Crystal & Symmetry & Method & Result \\
\hline
GaAl2 & Pnma & DFT (r2SCAN) & second-order elastic constant C44 29.4 GPa; second-order elastic constant C55 19.4 GPa; second-order elastic constant C66 28.5 GPa \\
AgIn5Te4Se4 & P-42m & r2SCAN+rVV10 & second-order elastic constant C11 45.6 GPa; second-order elastic constant C12 29.0 GPa; second-order elastic constant C13 24.0 GPa; second-order elastic constant C33 37.6 GPa; second-order elastic constant C44 18.4 GPa; second-order elastic constant C66 23.7 GPa \\
CaZr2Pd3 & P4/mmm & DFT (r2SCAN) & second-order elastic constant C11 139 GPa; second-order elastic constant C12 86.6 GPa; second-order elastic constant C13 61.3 GPa; second-order elastic constant C33 155 GPa; second-order elastic constant C44 23.0 GPa; second-order elastic constant C66 41.2 GPa \\
Ga2Ge2O7 & P21/c & DFT (r2SCAN) & second-order elastic constant C46 5.1 GPa \\